Simulation summary

- TlZn₄AsSe₄ (Imm2, No. 44): r²SCAN+rVV10 net magnetic moment 0.00 μB per formula unit
- MgWN₂ (P6₃/mmc, No. 194): DFT-r2SCAN net moment per formula unit 0.00 μB
- Al₇Ta₁₆SbO₄₈ (Fmmm, No. 69): DFT-r2SCAN (remark: the magnetic order is undecided) total magnetic moment per formula unit 2.00 μB
- TeO3 (P6322): r²SCAN+rVV10 total spin moment per formula unit 0.00 μB
- Al₅MoRh₄ (P4/mmm, No. 123): r²SCAN+SOC (remark: another spin order may be lower) magnetic moment 0.76 μB per formula unit
- Ti7Nb2Si2C8 (P-3m1): DFT-r2SCAN net moment per formula unit 0.00 μB
- Ge₂Te₃Br₄ (P3̄m1, No. 164): rev-vdW-DF2 magnetic moment 0.00 μB per formula unit
- LiSbO3 (R3c): r²SCAN+rVV10 magnetic moment 0.00 μB per formula unit
- CsBrO3 (R3m): DFT-HSE06 total spin moment 0.00 μB/formula unit
- Gd₂LaNi₄P₄ (Immm, No. 71): PBE+U (remark: another spin order may be lower) magnetic moment 14.18 μB per formula unit
- PdCo₂Pt (C2/m, No. 12): DFT-PBE (remark: another spin order may be lower) net moment 4.31 μB/formula unit
- MgGeAs₂ (magnesium germanium diarsenide) (I4̄2d, No. 122): DFT-PBE total magnetic moment 0.00 μB per formula unit
- M-neodymium orthotantalate: DFT-r2SCAN (remark: 4f moments left out) net moment per formula unit 0.00 μB
- VSe₂ (vanadium(IV) selenide) (R3m, No. 160): DFT (LDA) net magnetisation per formula unit 0.35 Bohr magnetons
- Sr₂ScWO₆ (P2₁/c, No. 14): r²SCAN+U net moment per formula unit 0.00 μB
- YMnRuGe₂ (I4̄m2, No. 119): MS-PBEl magnetic moment 2.76 μB per formula unit
- Cs₅GdS₄ (C2/c, No. 15): DFT-PBE total spin moment 7.0 μB per formula unit
- TiSeS (P2₁/m, No. 11): r²SCAN+rVV10 total spin moment 0.00 μB per formula unit
- Rb₄PtP₂ (R3̄m, No. 166): r²SCAN+rVV10 net magnetic moment 0.00 μB/formula unit
- NdHf₂F₁₁ (Ibam, No. 72): DFT-r2SCAN (remark: 4f moments left out) total magnetic moment 0.00 μB per formula unit
- MnTaS₄ (P2/m, No. 10): r²SCAN+rVV10 net magnetic moment 3.86 μB per formula unit
- La4NiSb5 (P-4m2): r²SCAN+rVV10 net moment 0.00 μB/formula unit
- Er5Ir2O12 (C2/m): DFT-r2SCAN (remark: 4f moments left out; the magnetic order is undecided) net magnetic moment 3.00 μB per formula unit
- K3AuTe (Pnma): DFT-r2SCAN net magnetic moment 0.00 μB per formula unit
- Cs(PF₆)Ne₂ (Fm3̄m, No. 225): r²SCAN0 magnetic moment per formula unit 0.00 μB
- Y₃Ge₆N₁₁ (P4bm, No. 100): r²SCANh net magnetisation per formula unit 0.00 Bohr magnetons
- Hf₃Cu₃Sn₃Sb (R3c, No. 161): r²SCAN+rVV10 magnetic moment 0.00 μB per formula unit
- Zr₂Mn₁₂GaSn₁₁ (P6̄m2, No. 187): DFT-PBE (remark: other calculations of this phase find no net moment) net magnetic moment 25.79 μB per formula unit
- CaZnSbH (P4/nmm): DFT-r2SCAN net moment 0.00 μB/formula unit
- HgPo (mercury polonide) (P3₁21, No. 152): r²SCAN+rVV10 net magnetic moment 0.00 μB per formula unit
- La3Sc5O12 (Ia-3d): DFT-r2SCAN net moment per formula unit 0.00 μB
- Mg₃Rh₅B₂ (P4/mbm, No. 127): DFT-r2SCAN total spin moment 0.00 μB per formula unit